r2SCAN meta-GGA run on TiTa3Re4 (R-3m), (01-15) surface finished: surface energy σ = 3.59 J/m^2
r2SCAN meta-GGA run on Al₆Fe₅(123) slab (Immm), top layer Fe₂Al₃, then Fe finished: surface energy σ = 1.68 J/m^2
HSE06 hybrid DFT run on Cd₄MgS₃Se₂(112̄0) slab (R3m), t_film = 4.2 Å finished: surface energy σ = 0.31 J/m^2
r2SCAN+rVV10 run on SrNi2Ge2 (I4/mmm), (101) surface, 11.5 Å film finished: surface energy σ = 1.29 J/m^2
PET-OMat-S (machine-learned potential) run on triclinic Bi₂Rh(010) slab, t_film = 12.8 Å finished: surface energy σ = 0.55 J/m^2
r2SCAN meta-GGA run on Al₂Hf₆Pt(213̄0) slab (P6̄2m) finished: surface energy σ = 2.10 J/m^2
r2SCAN meta-GGA run on AgCdGaTe₃(112) slab (Cm) finished: surface energy σ = 0.28 J/m^2
DFT (PBEsol) run on Li₂O₃Ti(010) slab (C2/c), t_film = 4.3 Å finished: surface energy σ = 2.33 J/m^2
r2SCAN meta-GGA run on Ca₂Hf₃LiO₁₂YZr(100) slab (P4₁) finished: surface energy σ = 1.29 J/m^2
r2SCAN meta-GGA run on CsPaS₄Sc₂(0001) slab (P6₃/mmc) finished: surface energy σ = 0.37 J/m^2
r2SCAN meta-GGA run on orthorhombic perovskite GaHoO₃(121) slab finished: surface energy σ = 1.50 J/m^2
r2SCAN meta-GGA run on Bi₃O₇Pt(010) slab (C222₁), top layer half a layer of O, then 2 Bi, half a layer of O and 4 O finished: surface energy σ = 0.87 J/m^2
r2SCAN+rVV10 run on In₄Se(301) slab (I4/m) (remark: perhaps lowered by a distortion) finished: surface energy σ = 0.44 J/m^2
r2SCAN meta-GGA run on CoPd₂(100) slab (C2/m), t_film = 14.5 Å finished: surface energy σ = 1.82 J/m^2
PET-OMAD-S (machine-learned potential) run on CaGePt₂Si(100) slab (P4/nmm), t_film = 6.4 Å finished: surface energy σ = 0.98 J/m^2
r2SCAN meta-GGA run on Ti4WGe3 (I4/mcm), (101) surface, 9.0 Å film finished: surface energy σ = 1.99 J/m^2